Computed values

We ran DFT-PBEsol on Pd5Li (Cmmm) and found that its cell volume is 169.3 Å³ and its number of atoms in the cell is 12.

We ran HSEsol on LaRb2Br5 (No. 62) and found that its volume of the conventional unit cell is 1102 Å³ and its number of formula units Z is 4.

When CsHoSe2 (No. 166) is calculated with DFT-PBEsol, the unit cell volume (hexagonal axes, 12 atoms) is 374.4 Å³ and the volume per atom is 31.20 Å³.

We ran DFT (r2SCAN) on Pb2TeS (R-3m) and found that its cell volume V (hexagonal axes, 12 atoms) is 366.1 Å³.

When SnC (No. 187) is calculated with r2SCAN+rVV10, the unit-cell volume (2 atoms) is 28.54 Å³.

We ran DFT (r2SCAN) on Na2UO9P2 (No. 33) and found that its unit-cell volume is 751.5 Å³ and its number of atoms in the cell is 56.

When Hf3Te2S2Br4 (P2/m) is calculated with r2SCAN+rVV10, the unit cell volume is 318.4 Å³ and the number of atoms in the cell is 11.

We ran DFT (r2SCAN) on GaAl3N4 (R3m) and found that its conventional cell volume (hexagonal axes) is 256.0 Å³ and its number of atoms in the cell is 24.

We ran DFT (LDA) on MoZrLi2O6 (No. 148) and found that its volume of the conventional unit cell (hexagonal axes) is 313.9 Å³ and its number of atoms in the cell is 30.

We ran DFT (r2SCAN) on SrKCsI4 (No. 74) and found that its unit cell volume (28 atoms) is 1565 Å³.

We ran r2SCAN+rVV10 on Sr2IrZn (R3m) and found that its unit-cell volume (hexagonal axes, Z = 3) is 383.4 Å³ and its volume per atom is 31.95 Å³.

When Pt8Sb (C2/m) is calculated with hybrid DFT (HSE06), the unit cell volume (Z = 2) is 280.9 Å³ and the volume per atom is 15.61 Å³.

When Pt7Ag5 (P2/m) is calculated with DFT (r2SCAN), the volume of the conventional unit cell (Z = 1) is 191.3 Å³.

When MnLi2C2O6 (No. 14) is calculated with PBE+U, the unit-cell volume (22 atoms) is 301.4 Å³.

We ran revPBE+D3 on Pb2Pd (No. 140) and found that its cell volume (12 atoms) is 273.8 Å³.

We ran r2SCAN+rVV10 on Ti2TaVN2 (P4mm) and found that its unit cell volume (Z = 1) is 71.22 Å³.

When TiO2 (No. 227) is calculated with DFT-PBE, the volume of the unit cell (24 atoms) is 593.5 Å³ and the volume per atom is 24.73 Å³.

We ran DFT-PBEsol on Hf2N (No. 136) and found that its conventional cell volume is 90.07 Å³ and its number of formula units Z is 2.

We ran r2SCAN+rVV10 on NbLaSrO4 (No. 107) and found that its unit cell volume is 204.3 Å³, its number of formula units Z is 2 and its volume per atom is 14.59 Å³.

When VWCl6 (R-3) is calculated with r2SCAN+U, the unit cell volume (hexagonal axes) is 543.6 Å³, the number of formula units Z is 3 and the volume per atom is 22.65 Å³.

We ran PET-OMat-S (machine-learned potential) on Co2MoTa3 (No. 42) and found that its volume of the conventional unit cell (24 atoms) is 364.3 Å³.

We ran r2SCAN+rVV10 on ZrPt2Se6 (No. 164) and found that its volume of the conventional unit cell is 213.8 Å³, its number of formula units Z is 1 and its volume per atom is 23.75 Å³.

We ran DFT (r2SCAN) on ZnRh2Co (No. 123) and found that its unit cell volume is 52.76 Å³ and its number of atoms in the cell is 4.

When GeAl2Te4 (R-3m) is calculated with r2SCAN+D3(BJ), the unit cell volume (hexagonal axes) is 580.3 Å³ and the number of formula units Z is 3.

When BSi2P (No. 122) is calculated with M06-SX, the unit cell volume (Z = 4) is 237.7 Å³.

When perovskite MgNaF3 (No. 62) is calculated with revTPSS, the cell volume (Z = 4) is 229.2 Å³.

We ran DFT (r2SCAN) on Ga2SrS4 (No. 40) and found that its unit cell volume is 667.0 Å³ and its number of formula units Z is 4.

We ran DFT-PBEsol on AlZn4Ti5 (No. 123) and found that its conventional cell volume is 150.0 Å³, its number of atoms in the cell is 10 and its volume per atom is 15.00 Å³.

We ran r2SCAN+rVV10 on IrLuGe (No. 62) and found that its unit-cell volume (Z = 4) is 210.8 Å³.

When TiSn3S6Te2 (P3m1) is calculated with r2SCAN+D3(BJ), the unit cell volume (12 atoms) is 290.1 Å³ and the volume per atom is 24.18 Å³.

We ran vdW-DF-cx on KScH2F2 (No. 160) and found that its unit-cell volume (hexagonal axes, Z = 3) is 245.9 Å³.

When P2O3 (No. 43) is calculated with DFT (r2SCAN), the unit cell volume (40 atoms) is 693.2 Å³.